[PET-MAD-S 1.6 (machine-learned potential)] monoclinic F2 K3 N4 Rb1 (space group Cm, no. 8), at a pressure of 15 GPa (remark: doubtful: it relaxed to a cell whose proportions differ from the given one's by over 8%): min. optical phonon freq. at Γ (imag. as negative) = 85.14 cm-1
[r2SCAN+rVV10] tetragonal Hf₂Ge(112)/hexagonal Ru(0001) stack: ideal work of separation = 4.49 J/m2, minimum atom–atom distance between film and substrate = 2.51 Å, contact potential difference Φ(Hf₂Ge) − Φ(Ru) = -1.42 eV
[vdW-DF-cx] cubic vanadium metal (space group Im-3m, no. 229): polycrystalline shear modulus G = 31.3 GPa, effective isotropic Young modulus Y = 89.0 GPa, isotropic Poisson's ratio = 0.423, second-order elastic constant C11 = 284 GPa, second-order elastic constant C12 = 149 GPa, second-order elastic constant C13 = 149 GPa [measured: shear modulus = 47 GPa (300 K), Young's modulus = 127.6 GPa (isotropic mean value), Poisson's ratio = 0.361 (bcc, polycrystal), C11 = 228 GPa (single crystal), C12 = 119 GPa (cubic, single crystal, 293 K)]
[DFT-r2SCAN] hexagonal Ba1 Ga2 Pd3 (space group P6/mmm, no. 191): plasma frequency = 4.70 eV, rms band velocity at the Fermi level = 8.74 ×10⁵ m/s, ρ0λ product = 21.6 ×10⁻¹⁶ Ω m², ωp,min = 2.40 eV, maximum plasma frequency = 7.39 eV, ρ × λ (best axis) = 9.47 ×10⁻¹⁶ Ω m²
[DFT-r2SCAN] trigonal Cd7 Se5 Te3 Zn1 (space group P3m1, no. 156): lattice constant a = 4.406 Å, unit-cell parameter c = 28.93 Å
[MACE-MPA-0 (machine-learned potential)] orthorhombic Ba5 O1 Se4 (space group Immm, no. 71): formation energy from the elements = -2.1 eV atom⁻¹
[r2SCAN+rVV10] trigonal Ca1 Se3 Sr2 (space group P-3m1, no. 164): electric field gradient Vzz at Sr = -0.53 ×10²¹ V/m², asymmetry parameter of the electric field gradient at Sr = 0.00, magnitude of the Sr quadrupole coupling constant = 3.88 MHz, maximum strontium nuclear quadrupole resonance (NQR) frequency = 0.647 MHz, electric field gradient Vzz at Ca = 0.38 ×10²¹ V/m², asymmetry parameter of the electric field gradient at Ca = 0.00
[PET-OMAD-S (machine-learned potential)] tetragonal K4 Li4 S3 Se1 (space group I4mm, no. 107): polycrystalline shear wave velocity = 2.745 km/s, Debye temperature (elastic) = 325.1 K
[r2SCAN+rVV10] tetragonal Cl5 Cs2 Nb1 O1 (space group I4mm, no. 107): ab-plane hole mass = 3.9 mₑ, hole eff. mass (c direction) = 2.2 mₑ
[DFT-r2SCAN] trigonal Li1 Te2 Ti1 (space group P-3m1, no. 164): average net Bader charge per Li atom = 0.89 e, average net Bader charge per Ti atom = 1.45 e, average net Bader charge per Te atom = -1.17 e
[DFT-PBEsol] rhombohedral Al1 Cd1 Sb1 Se1 (space group R3m, no. 160), with the lattice vectors of CdAlSbS: min. optical phonon freq. at Γ (imag. as negative) = 33.88 cm-1
[EAM (force field)] rhombohedral Co4 Mg1 Ti3 (space group R-3m, no. 166): incompressibility = 124 GPa
[PBE0] monoclinic ZrO2 (space group P21/c), vacancy of O next to a vacancy of Zr (remark: the host may rearrange around v_O–v_Zr(+1); the host may rearrange around v_Zr(-1); v_Zr can rearrange into a lower defect): pair binding energy for V_O (q = +2) + V_Zr (q = -1) → (V_O–V_Zr) (q = +1) (positive if bound) = 1.85 eV
[DFT-r2SCAN] cubic N4 Si1 Ta3 (space group Pm-3m, no. 221) (remark: has imaginary modes; without LO-TO splitting): maximum zone-center phonon frequency (no LO-TO splitting) = 455 cm-1
[DFT-r2SCAN] ScNb4Ru5 (space group P4/mmm): abs. cross section per particle volume (small sphere in water, 400–700 nm) = 7.6 μm²/μm³, abs. cross section per particle volume (small sphere in water, 700–1350 nm) = 5.0 μm²/μm³
[r2SCAN+rVV10 shifted to the HSE06 gap] C22H18N2O4 (space group P-1): n(589 nm) at 26° from the a axis = 1.54, refractive index at 31° from [001] at a wavelength of 589 nm = 1.98, refractive index at 589 nm in a direction 49° from the b axis = 2.18
[vdW-DF-cx] tetragonal Au4 La1 (space group I4/mmm, no. 139): V/N = 21 Å³/atom
[TM] PdRh2Al3 (space group P-3m1): V/N = 13 Å³/atom
[r2SCAN+rVV10] UH2Br2 (space group C2/m): E_above_hull = 43 meV/atom, atomisation energy per atom = 3.78 eV atom⁻¹, density = 7.40 g cm⁻³, E_form (SOC) = -1.052 eV atom⁻¹
[DFT-r2SCAN] cubic Ba21 Bi8 Br18 (space group Fm-3m, no. 225): density = 4.37 g cm⁻³, energy above the convex hull of competing phases = 37 meV/atom, atomisation energy per atom = 3.77 eV atom⁻¹
[DFT-PBEsol] Li2B4N5H (space group Pnma): formation energy from the elements = -1.1 eV atom⁻¹
[rev-vdW-DF2] monoclinic S6 Sn1 Ti1 V1 (space group Cm, no. 8): net spin moment = 0.1 μ_B/atom
[r2SCAN+D4+SOC] trigonal indium antimony telluride (space group P-3m1, no. 164), Se_Te, 1 out of 8: substitutional energy = -0.2 eV
[r2SCAN+rVV10] triclinic As1 Ba8 Pd2 (space group P-1, no. 2): Ba 5d projected DOS at the Fermi level (states/eV per Ba atom) = 0.57, Pd 4d projected DOS at the Fermi level (states/eV per Pd atom) = 0.060, As 4s projected DOS at the Fermi level (states/eV per As atom) = 0.015, As 4p projected DOS at the Fermi level (states/eV per As atom) = 0.25
[r2SCAN+rVV10] La2Ni2Se5 (space group Cmc21): density = 6.55 g cm⁻³, atomisation energy per atom = 4.94 eV atom⁻¹
[DFT-PBEsol] cubic Cd3 Nd1 (space group Fm-3m, no. 225) (remark: not the ground state): density = 8.648 g cm⁻³, average nearest-neighbor distance = 3.108 Å, lattice constant a = 7.178 Å, Cd–neighbour distance averaged over the 8 closest atoms = 3.108 Å [measured: a = 7.182 Å (probably Fe3Al type (D0_3), originally reported as B32 structure)]
[DFT-r2SCAN] triclinic F2 K1 O8 Rb1 Se2 (space group P1, no. 1): lattice constant a = 5.520 Å, unit cell dimension b = 5.878 Å, unit-cell parameter c = 7.619 Å, density = 3.253 g cm⁻³, average nearest-neighbor distance = 1.746 Å, shortest Rb–X distance (X in the first shell) = 2.855 Å
[r2SCAN+U] delafossite palladium cobalt oxide: Co root mean square displacement (1D RMSD) at 0 K = 0.031 Å, Pd root mean square displacement (1D RMSD) at 0 K = 0.032 Å, O root mean square displacement (1D RMSD) at 0 K = 0.045 Å
[DFT-r2SCAN] monoclinic La5 O12 Rh2 (space group C2/m, no. 12): net spin moment = 0.0 μ_B/atom
[DFT-r2SCAN] triclinic lead(II) pyrophosphate (space group P-1, no. 2): formation energy from the elements = -2.1 eV atom⁻¹
[r2SCAN+rVV10] triclinic Ag1 F8 H2 Sb1 (space group P-1, no. 2): electric field gradient Vzz at Ag = 5.15 ×10²¹ V/m², asymmetry parameter of the electric field gradient at Ag = 0.95, electric field gradient Vzz at Sb = -7.89 ×10²¹ V/m², asymmetry parameter of the electric field gradient at Sb = 0.96, magnitude of the Sb quadrupole coupling constant = 104 MHz, maximum antimony nuclear quadrupole resonance (NQR) frequency = 27.6 MHz
[DFT-r2SCAN] hexagonal In3 Ti5 (space group P6₃/mcm, no. 193), (11-20) facet (remark: perhaps lowered by a distortion): surface energy σ = 1.5 J/m2